DFT results

We ran r2SCAN+U on MnFe2O4 (manganese ferrite) [Imma] and found that its total magnetic moment per formula unit is 0.00 μB.